crystal  space group  case  theory  remark  result
orthorhombic gersdorffite (NiAsS)  -  (0 1 0) facet, 5.6 Å film  PBEsol+DMFT  -  largest long-lived d-shell local moment in the paramagnetic state 0.276 μ_B; largest instantaneous d-electron local moment 1.061 μ_B; m*/m_band 1.489
NiSi  Pmmn  +3.38% shear strain between [001] and [010]  PBEsol+DMFT  -  largest long-lived d-shell local moment in the paramagnetic state 0.000 μ_B; largest instantaneous d-electron local moment 0.968 μ_B; m*/m_band 1.112
Ti6ZnSn  P4/mmm  -1.5% biaxial strain in the (001) plane  PBEsol+DMFT  -  largest long-lived d-shell local moment in the paramagnetic state 0.249 μ_B; largest instantaneous d-electron local moment 1.709 μ_B; m*/m_band 1.289
Cu4MnSe4  I-42m  neutral manganese vacancy defect (VMn), 36-atom cell  PBEsol+DMFT  -  largest long-lived d-shell local moment in the paramagnetic state 3.842 μ_B; largest instantaneous d-electron local moment 3.979 μ_B
Zr8Rh  I4/mmm  on the lattice of Nb8Rh  PBEsol+DMFT  -  largest long-lived d-shell local moment in the paramagnetic state 0.039 μ_B; largest instantaneous d-electron local moment 1.223 μ_B; m*/m_band 1.005
BaNiGe2  P21/m  -  PBEsol+DMFT  -  largest long-lived d-shell local moment in the paramagnetic state 0.068 μ_B; largest instantaneous d-electron local moment 0.988 μ_B; m*/m_band 1.137
ordered Hf0.25Zr0.5Ti0.25N  C2  -  PBEsol+DMFT  -  largest long-lived d-shell local moment in the paramagnetic state 0.149 μ_B; largest instantaneous d-electron local moment 1.450 μ_B; m*/m_band 1.109
MnFePtNi5  Amm2  on the lattice of MnFeCoNi5  PBEsol+DMFT  -  largest long-lived d-shell local moment in the paramagnetic state 3.428 μ_B; largest instantaneous d-electron local moment 3.615 μ_B
Nb2AlN  P63/mmc  -  PBEsol+DMFT  -  largest long-lived d-shell local moment in the paramagnetic state 0.039 μ_B; largest instantaneous d-electron local moment 1.691 μ_B; m*/m_band 1.099
Mg3Cu3S4Te2  P3m1  -  PBEsol+DMFT  -  largest long-lived d-shell local moment in the paramagnetic state 0.036 μ_B; largest instantaneous d-electron local moment 0.430 μ_B; m*/m_band 1.013
CrPd2Au6 (0 0 1) surface  C2/m  6.1 Å film  PBEsol+DMFT  not the ground state  largest long-lived d-shell local moment in the paramagnetic state 4.436 μ_B; largest instantaneous d-electron local moment 4.505 μ_B
NiSi2P3  Imm2  +1% uniaxial strain along [100]  PBEsol+DMFT  -  largest long-lived d-shell local moment in the paramagnetic state 0.099 μ_B; largest instantaneous d-electron local moment 0.986 μ_B; m*/m_band 1.263